Computed values

| compound | symmetry | theory | result |
|---|---|---|---|
| orthorhombic SnNiMg4 | Immm | r2SCAN | volume of the unit cell (Z = 4) 489.6 Å³ |
| orthorhombic Zn3CdTe2Se2 | Amm2 | Stillinger-Weber (force field) | volume of the unit cell 427.9 Å³; number of formula units Z 2 |
| tetragonal AlInTi6C2 | P4/mmm | PET-OMAD-S (machine-learned potential) | cell volume 144.9 Å³; number of formula units Z 1 |
| orthorhombic Sn2InCuO6 | Pmm2 | PBEsol | volume of the unit cell 138.6 Å³; number of formula units Z 1 |
| CaMgBiI | R-3m | LDA | volume of the conventional unit cell (hexagonal axes, 24 atoms) 777.8 Å³ |
| CaAu3Ge | P4/nmm | r2SCAN+rVV10 | cell volume V (Z = 2) 205.1 Å³; volume per atom 20.51 Å³ |
| orthorhombic Bi3Al2In | Imm2 | PBEsol | volume of the unit cell (12 atoms) 406.1 Å³ |
| cubic AgSc5S8 | F-43m | PBEsol | volume of the conventional unit cell 1195 Å³; number of formula units Z 4 |
| orthorhombic TaTi2Ge6 | C222 | r2SCAN+SOC | unit-cell volume (Z = 2) 284.7 Å³ |
| trigonal Ga2GeWN4 | P3m1 | r2SCAN | unit cell volume 103.5 Å³; number of atoms in the cell 8; volume per atom 12.94 Å³ |
| Ag4Zn2SnGeS8 | P1 | BEEF-vdW | volume of the conventional unit cell (16 atoms) 375.9 Å³ |
| triclinic AuCa35N12Te18 | P1 | r2SCAN+rVV10 | unit cell volume 1618 Å³; number of formula units Z 1; volume per atom 24.52 Å³ |
| Na2SnBi3 | Pmn21 | r2SCAN+rVV10 | unit-cell volume 363.7 Å³; number of atoms in the cell 12 |
| ThAgPO | P4/nmm | r2SCAN | cell volume 139.6 Å³; number of formula units Z 2 |
| monoclinic Al5AgS8 | C2/m | r2SCAN | cell volume V (28 atoms) 498.1 Å³ |
| orthorhombic GaCrSe3 | Cmc2_1 | r2SCAN+rVV10 | cell volume V 447.4 Å³; number of atoms in the cell 20 |
| orthorhombic La5Ge2Bi2 | Cmce | r2SCAN+rVV10 | unit-cell volume 1155 Å³; number of formula units Z 4 |
| tetragonal InLiPt2 | P4/mmm | MACE-MPA-0 (machine-learned potential) | unit cell volume 63.90 Å³; number of formula units Z 1 |
| monoclinic LaAcK2Se4 | P2/m | r2SCAN | unit cell volume (Z = 1) 268.6 Å³ |
| orthorhombic GaCuF5 | Immm | r2SCAN+U | conventional cell volume (14 atoms) 171.6 Å³ |
| tetragonal MoReO6 | P4mm | PBE | volume of the unit cell (8 atoms) 110.6 Å³ |
| rhombohedral InBiS3 | R3m | PET-OMat-S+D3(BJ) (machine-learned potential) | unit-cell volume (hexagonal axes, Z = 3) 355.2 Å³ |
| trigonal Mg5PbSe4Te2 | P3m1 | PBEsol | cell volume V 363.4 Å³; number of atoms in the cell 12 |
| orthorhombic Bi2AlGa | Pmc2_1 | PBEsol | volume of the unit cell 254.8 Å³; number of formula units Z 2 |